First-principles data

LDA gives UGeTe (I4/mmm, No. 139) (remark: other calculations of this phase find no net moment) a magnetic moment of 1.71 μB/formula unit.
optB88-vdW predicts that VSnSe4 (P2/m) (remark: another spin order may be lower) has a net moment per formula unit of 0.74 μB.
r²SCAN+rVV10 predicts that ZnSeO4 (Pnma) has a total magnetic moment per formula unit of 0.00 μB.
r²SCAN+U+rVV10 gives Ni$_4$SrO$_8$ (R-3m, No. 166) a magnetic moment of 0.00 μB/formula unit.
WC gives SnFeSi (I4/mmm, No. 139) a total spin moment of 0.31 μB per formula unit.
r²SCAN gives Ir$_2$SrAs$_2$ (I4/mmm, No. 139) a total spin moment of 0.00 μB per formula unit.
PBEsol predicts that tetragonal MoO$_2$ has a total magnetic moment per formula unit of 1.87 μB.
PBEsol predicts that GaOsCo$_3$ (Cm, No. 8) has a net magnetisation of 0.46 μB per formula unit.
r²SCAN gives Al$_2$Fe$_2$Si$_3$ (I4/mmm, No. 139) a net moment per formula unit of 0.00 μB.
TM gives BiUTe (P4/nmm, No. 129) a total spin moment of 2.71 μB per formula unit.
r²SCAN gives WCd$_3$N$_4$ (I-42m, No. 121) a net moment per formula unit of 0.00 μB.
r²SCAN+rVV10 predicts that Ta$_4$SrO$_{11}$ (P6$_3$22, No. 182) has a magnetic moment of 0.00 μB/formula unit.
HSE06 gives Cd$_2$Ge$_2$AsP$_3$ (C2, No. 5) a magnetic moment per formula unit of 0.00 μB.
r²SCAN+rVV10 predicts that AlLiSiS$_4$ (Pc, No. 7) has a total spin moment of 0.00 μB/formula unit.
r²SCAN+rVV10 predicts that Ge$_3$TeSe$_2$ (P3m1, No. 156) has a total magnetic moment of 0.00 μB/formula unit.
r²SCAN predicts that V8GeSi9As6 (Cm) has a magnetic moment per formula unit of 0.00 μB.
HSE06+D3 predicts that In$_7$Sb$_{24}$AsS$_{48}$ (Cm, No. 8) has a magnetic moment of 0.00 μB/formula unit.
optPBE-vdW predicts that Co4Pd3Pt2Ni4 (Cm) (remark: another spin order may be lower) has a magnetic moment per formula unit of 11.4 μB.
r²SCAN gives PuCd$_2$MgO$_6$ (R3, No. 146) a net magnetic moment of 2.0 μB per formula unit.
PBEsol predicts that U2RhTl8 (P4/mmm, tetragonal) (remark: another spin order may be lower) has a total magnetic moment per formula unit of 4.43 μB.
RPBE gives TaTiO$_4$ (P-4m2, No. 115) (remark: another spin order may be lower) a magnetic moment per formula unit of 0.94 μB.
r²SCAN+rVV10 gives NaSbSe$_2$ (Fd-3m, No. 227) a total magnetic moment of 0.00 μB/formula unit.
r²SCAN gives Mn$_5$Ge$_3$ (P6$_3$/mcm, No. 193) a magnetic moment of 15.35 μB per formula unit.
HISS gives CoMnF$_6$ (R-3, No. 148) a net moment per formula unit of 0.00 μB.
PBE+U predicts that V2Cu5O6 (P1) (remark: another spin order may be lower) has a magnetic moment per formula unit of 3.00 μB.
r²SCAN+U predicts that rhodonite (Mn$_4$CaSi$_5$O$_{15}$) (remark: the magnetic order is undecided) has a net magnetisation of 0.00 μB per formula unit.
r²SCAN+U gives Cu2MnI4 (I-42m) a total magnetic moment per formula unit of 0.00 μB.
r²SCAN+rVV10 gives orthorhombic MgSiN2 (Pna21) a net magnetic moment of 0.00 μB per formula unit.
r²SCANh gives Hg8Zn7VO16 (C2/m) a magnetic moment per formula unit of 0.00 μB.
r²SCAN predicts that MgGd$_2$BaO$_5$ (P4/mbm, No. 127) has a magnetic moment of 0.00 μB/formula unit.
r²SCAN gives Na$_4$Li$_5$B$_3$O$_9$ (C2/c, No. 15) a magnetic moment per formula unit of 0.00 μB.
PBE gives Ni$_2$CuS$_4$ (Fd-3m, No. 227) a magnetic moment per formula unit of 0.00 μB.